Crystal	Space group	Method	Result
AgSb₂S₄	No. 15	r²SCAN	plasma frequency 1.22 eV; rms Fermi velocity 1.96 ×10⁵ m/s; resistivity times mean free path 73.9 ×10⁻¹⁶ Ω m²; lowest plasma frequency 0.94 eV; highest plasma frequency 1.44 eV; resistivity times mean free path along best axis 57.0 ×10⁻¹⁶ Ω m²
HfCu₄Zn₅	No. 123	r²SCAN	plasma frequency 6.84 eV; rms Fermi velocity 8.26 ×10⁵ m/s; resistivity times mean free path 9.00 ×10⁻¹⁶ Ω m²; lowest plasma frequency 5.98 eV; highest plasma frequency 7.22 eV; resistivity times mean free path along best axis 7.91 ×10⁻¹⁶ Ω m²
CaHfBi₂	No. 160	r²SCAN+rVV10	plasma frequency 2.76 eV; rms Fermi velocity 6.03 ×10⁵ m/s; resistivity times mean free path 40.9 ×10⁻¹⁶ Ω m²; lowest plasma frequency 2.62 eV; highest plasma frequency 2.83 eV; resistivity times mean free path along best axis 38.1 ×10⁻¹⁶ Ω m²
NiMn2Te4	Fd-3m	r²SCAN	plasma frequency 3.01 eV; rms Fermi velocity 3.62 ×10⁵ m/s; resistivity times mean free path 23.2 ×10⁻¹⁶ Ω m²; spin polarisation of current 56 %
Cs₅Np₂F₁₂	No. 2	r²SCAN+U	plasma frequency 0.23 eV; rms Fermi velocity 0.30 ×10⁵ m/s; resistivity times mean free path 298 ×10⁻¹⁶ Ω m²; lowest plasma frequency 0.02 eV; highest plasma frequency 0.40 eV; resistivity times mean free path along best axis 101 ×10⁻¹⁶ Ω m²
La₅Pb₃C	No. 193	r²SCAN	plasma frequency 1.22 eV; rms Fermi velocity 1.50 ×10⁵ m/s; resistivity times mean free path 56.2 ×10⁻¹⁶ Ω m²; lowest plasma frequency 0.89 eV; highest plasma frequency 1.69 eV; resistivity times mean free path along best axis 31.3 ×10⁻¹⁶ Ω m²
SrCaAg₂Bi₂	No. 164	r²SCAN+rVV10	plasma frequency 0.53 eV; rms Fermi velocity 3.53 ×10⁵ m/s; resistivity times mean free path 694 ×10⁻¹⁶ Ω m²; lowest plasma frequency 0.29 eV; highest plasma frequency 0.61 eV; resistivity times mean free path along best axis 533 ×10⁻¹⁶ Ω m²
Hf₂MoCo	No. 123	r²SCAN	plasma frequency 4.60 eV; rms Fermi velocity 4.34 ×10⁵ m/s; resistivity times mean free path 10.7 ×10⁻¹⁶ Ω m²; lowest plasma frequency 3.09 eV; highest plasma frequency 5.20 eV; resistivity times mean free path along best axis 8.41 ×10⁻¹⁶ Ω m²